According to rev-vdW-DF2, tetragonal BaTe2 in I4/mcm, no. 140 has a formation energy of -1.2 eV/atom.
At the PBEsol level, NaLi2Rh3O6 in C2/m shows a computed band gap of 1.3 eV.
According to phonons alone in r²SCAN, at 300 K, HoScB4 in P6/mmm has a mean free path of electrons at 300 K in r2SCAN of 10.7 nm.
At the PBEsol+DMFT at 600 K with a fixed double counting level, TaFeSi in Pnma (double counting: fixed, kelvin: 600) shows a magnetic ions' share of the states at the poorer edge of the gap by DMFT, taken as 0 if there is no gap or a wide band sets it of 0.0 %.
According to r2SCAN, hexagonal MoAl5 in P6322, no. 182 has a highest vibration at Γ, without the longitudinal shift of 420 cm⁻¹, a lowest optical vibration of 153 cm⁻¹ and a root-mean-square frequency of the vibrations of 271 cm⁻¹.
According to PET-MAD-S 1.6 (machine-learned potential), β-Sn has a lowest optical phonon at the zone centre (negative if imaginary) of 40.11 cm⁻¹.
According to GW (G0W0@PBE), cubic Rb2GeF6 (cell parameters taken from Rb2PdF6) has a computed band gap of 10.7 eV.
At the r2SCAN level, LiCo(CO3)2 in P-31c (no spin) shows a volume of 9 Å³/atom.